YTiB4 (Pmma), (2+2) SL | DFT-r2SCAN | formation enthalpy -0.76 eV per atom
Lu2AuO2 (I4/mmm) | DFT-r2SCAN | formation enthalpy -2.82 eV per atom
CaZr3Rh4 (R-3m) | DFT-r2SCAN | formation enthalpy -0.74 eV per atom
VPO4·H2O (C2/c) | r2SCAN+U | formation enthalpy -2.11 eV per atom
HfS2 (R-3m) | r2SCAN+rVV10 | formation enthalpy -1.80 eV per atom
TaNb2Mn (Immm) | r2SCAN+rVV10 (remark: doubtful: it includes the strain energy of another functional's geometry) | formation enthalpy 0.03 eV per atom
Mn8O13F3 (P1) | r2SCAN+U | formation enthalpy -1.99 eV per atom
Na2SiO2(OH)2·5H2O (P21) | r2SCAN+rVV10 | formation enthalpy -1.46 eV per atom; vs measured: Na2SiO3(H2O)6 (phase not stated): formation enthalpy = -3316 kJ/mol (298 K)
RbNa2PO4 (Pna21) | DFT-r2SCAN | formation enthalpy -2.37 eV per atom
Ca4GaSb (P4/mmm) | DFT-r2SCAN | formation enthalpy -0.72 eV per atom
AgMnF5 (P-1) | r2SCAN+U | formation enthalpy -2.18 eV per atom
TaCo4Au (F-43m), moments aligned ferromagnetically | WC (remark: doubtful: it includes the strain energy of another functional's geometry) | formation enthalpy -0.12 eV per atom
TaTcIrAl (P42/mmc) | DFT-HSE06 (remark: doubtful: it includes the strain energy of another functional's geometry) | formation enthalpy -0.91 eV per atom
C6H4BCl3N2Te (C2/m) | PBEsol+D3(BJ) (remark: doubtful: it includes the strain energy of another functional's geometry) | formation enthalpy -0.23 eV per atom
C10H4F2O2S (Pnma) | rVV10 | formation enthalpy -0.34 eV per atom
Ca6CuSn2N (Fm-3m) | DFT-r2SCAN | formation enthalpy -0.66 eV per atom
W2Zr2S7Se (P3m1) | TM (remark: doubtful: it includes the strain energy of another functional's geometry) | formation enthalpy -1.06 eV per atom
Cr2O3 (R-3c) | B3LYP | formation enthalpy -2.48 eV per atom; vs measured: formation enthalpy = -1141 kJ/mol, or -2.365 eV/atom (trigonal)
chalcopyrite LiGaTe2 (I-42d) | DFT-HSE06 | formation enthalpy -0.75 eV per atom
GaAl2PAs2 (Immm) | vdW-DF3-opt2 | formation enthalpy -0.20 eV per atom
ZrIrSn (P-62c) | HSEsol | formation enthalpy -0.96 eV per atom
TaCuSi (Pnma) | DFT-r2SCAN | formation enthalpy -0.42 eV per atom
C15H10ClFO (P-1) | r2SCAN+rVV10 | formation enthalpy -0.13 eV per atom
CuAl6Ge2 (P-62m) | DFT-r2SCAN | formation enthalpy 0.06 eV per atom